When trigonal VK$_2$S$_2$F [P-3m1] is calculated with HSE06, the calculated min. direct gap is 2.17 eV. We ran r2SCAN+rVV10 on orthorhombic BaSr$_2$MnS$_4$ (barium strontium manganese sulfide) [Cmcm] and found that its mean net atomic charge of Ba from Bader analysis is 1.51 e, its mean net atomic charge of Sr from Bader analysis is 1.51 e, its mean net atomic charge of Mn from Bader analysis is 1.13 e and its mean net atomic charge of S from Bader analysis is -1.42 e. When the (210) surface of cubic magnesium telluride [F-43m] (half a layer of Mg termination above Te, from the bulk band edges) is calculated with HSE06, the surface EA is 3.9 eV. When orthorhombic BaNi$_2$Si (barium nickel silicide) [Pmmn] is calculated with r2SCAN, the electron–phonon coupling constant λ is 0.23, the partial λ of the lowest three phonon branches relative to λ$_{tot}$ is 20 %, the T$_c$ is 0.00 K, the T$_c$ (anisotropic) is 0.00 K, the electronic specific heat coefficient γ including electron-phonon enhancement is 4.7 mJ/(K² mol of formula units) and the D(E$_F$) including both spins is 0.40 per eV per atom. We ran r2SCAN+U on cubic PuSb$_4$O$_{12}$ [Im-3] and found that its electric field gradient (EFG) V$_{zz}$ at plutonium nuclei is 0.00 ×10²¹ V/m², its electric field gradient (EFG) V$_{zz}$ at antimony nuclei is -5.46 ×10²¹ V/m², its asymmetry parameter of the electric field gradient at Sb is 0.00, its magnitude of the Sb quadrupole coupling constant is 71.7 MHz, its highest nuclear quadrupole resonance frequency of antimony is 21.5 MHz and its electric field gradient (EFG) V$_{zz}$ at oxygen nuclei is 11.8 ×10²¹ V/m². When a Co-for-Si substitution (Co$_{\mathrm{Si}}$) (next to 4 Si) in tetragonal SiSn [I-4] (on 1 of 15 sublattice sites) is calculated with HSE06 (remark: doubtful: it includes the strain energy of another functional's geometry), the ΔE$_{sub}$ is 1.7 eV. We ran PBEsol on a Ru-for-Mo substitution (Ru$_{\mathrm{Mo}}$) in orthorhombic molybdenum diphosphide [Cmc2$_1$] (on 1 of 12 sublattice sites) and found that its ΔE$_{sub}$ is 0.8 eV. When monoclinic OsKOCl$_4$ [C2/m] is calculated with r2SCAN+rVV10, the in-plane effective electron mass m*$_e$,∥ is 15 mₑ, the electron density-of-states effective mass is 9.1 mₑ, the N$_c$ at 300 K is 6.9e+20 per cm³, the energy separation to the next conduction band of the same spin is 0.56 eV, the hole mass is 0.91 mₑ and the effective hole mass in the layer plane is 0.62 mₑ. We ran HSE06 on tetragonal Pb$_2$Lu$_2$O$_5$ (lead lutetium oxide) [P4/mmm] and found that its calculated E$_g$^dir is 1.345 eV and its hole effective mass (harmonic mean over directions) is 0.682 mₑ. We ran r2SCAN on orthorhombic Mg-Rh-Ir compound Mg$_6$RhIr [Pmm2] and found that its smallest magnesium–magnesium separation d$_{min}$ is 2.77 Å, its minimum magnesium–iridium bond distance d$_{min}$ is 2.81 Å and its minimum magnesium–rhodium bond distance d$_{min}$ is 2.83 Å. We ran r2SCAN+SOC on monoclinic C$_7$H$_8$ClN$_3$O$_4$ [Cc] and found that its r²SCAN energy gap with spin-orbit interaction is 2.36 eV. When Rb5Hf2F13 [C2/m] is calculated with r2SCAN, the atomisation energy per atom including spin-orbit effects is 4.98 eV/atom. We ran HSE06 on the (111) surface of YSc3O6 [Ia-3] (ending in 3 O over 6 O, from the bulk band edges) and found that its surface EA is 1.7 eV. When hexagonal Ti-Ir-In compound Ti$_3$Ir$_2$In$_3$ [P-62m] is calculated with r2SCAN, the enthalpy of formation is -0.6 eV/atom. When Ba4Mn2TiSnO11 [P42/mmc] is calculated with r2SCAN, the maximum altermagnetic spin splitting is 0.73 eV, the average altermagnetic spin splitting is 0.302 eV and the energy of the lowest non-altermagnetic order relative to the lowest altermagnetic order is 6.7 meV per magnetic atom. We ran r2SCAN on tetragonal Sc-Pd-Al compound Sc$_2$PdAl [P4/mmm] and found that its width of the hyperbolic frequency range is 0.00 eV and its average interband ε₂ between 800 and 2500 nm is 28. When orthorhombic Ca-Ga-Al compound CaGaAl$_2$ [Pnma] is calculated with r2SCAN, the ε$_2$^inter(0.5 eV) is 27, the ε$_2$^inter(0.75 eV) is 19, the ε$_2$^inter(1 eV) is 34, the ε$_2$^inter(1.25 eV) is 22, the ε$_2$^inter(1.5 eV) is 23 and the ε$_2$^inter(2 eV) is 24. When holes in tetragonal PbSnTe$_2$ (lead tin telluride) [P4/mmm] is calculated with HSE06+SOC, the (PF/τ)_max (300 K) is 42 ×10¹⁰ W/(m K² s), the (PF/τ)_max (600 K) is 90 ×10¹⁰ W/(m K² s) and the (PF/τ)_max (900 K) is 130 ×10¹⁰ W/(m K² s). We ran PBEsol on cubic La-Hg-Al compound LaHg$_2$Al [Fm-3m] and found that its mass per unit volume is 9.981 g/cm^3, its mean distance to the closest neighbouring atom is 3.129 Å, its lattice constant a is 7.226 Å and its avg. NN distance at the Al site (8 neighbors) is 3.129 Å. When interstitial P (P$_{\mathrm{i}}$) in chalcopyrite zinc germanium phosphide is calculated with r2SCAN with HSE06 band edges, the trap level E$_t$ − E$_v$ (0/+) is 0.89 eV, the trap depth E$_c$ − E$_t$ (0/+) is 1.00 eV, the trap level E$_t$ − E$_v$ (−/0) is 1.00 eV and the trap depth E$_c$ − E$_t$ (−/0) is 0.89 eV. When a Cl-for-O substitution (Cl$_{\mathrm{O}}$) in monoclinic BaSn$_2$O$_4$H$_2$ [P2$_1$/m] (position 2e, fractional coordinates 0.53, 0.25, 0.36, with the crystal's decomposition phases as atomic reservoirs) is calculated with r2SCAN+rVV10 with HSE06 band edges, the formation energy with the Fermi level at midgap is 1.56 eV. When conduction electrons in monoclinic PtSr$_8$Si$_2$O$_{14}$ [C2] is calculated with HSE06+SOC, the (PF/τ)_max (300 K) is 10 ×10¹⁰ W/(m K² s), the (PF/τ)_max (600 K) is 12 ×10¹⁰ W/(m K² s) and the (PF/τ)_max (900 K) is 11 ×10¹⁰ W/(m K² s). We ran r2SCAN+U on monoclinic La$_2$MgVO$_6$ (lanthanum magnesium vanadium oxide) [P2$_1$/c] and found that its vibrational Helmholtz energy A$_{vib}$ at 50 K is 61 meV/atom, its vibrational Helmholtz energy A$_{vib}$ at 100 K is 60 meV/atom, its vibrational Helmholtz energy A$_{vib}$ at 200 K is 50 meV/atom, its vibrational Helmholtz energy A$_{vib}$ at 298 K is 33 meV/atom, its vibrational Helmholtz energy A$_{vib}$ at 600 K is -58 meV/atom and its vibrational Helmholtz energy A$_{vib}$ at 1000 K is -234 meV/atom. When NaGa(SeO4)2 [C2/m] is calculated with r2SCAN+rVV10, the magnetization M is 0.0 μ_B/atom.